r2SCAN gives La5Al3 in No. 140 a g(EF) of 0.97 per eV per atom.

r2SCAN predicts that Pd2PtAu2 in No. 166 has a g(EF) of 0.83 per eV per atom.

r2SCAN gives Ba2Ge3 in Imm2 a g(EF) of 0.45 per eV per atom.

r2SCAN predicts that Y2Ni2Al in C2/c has a g(EF) of 0.76 per eV per atom.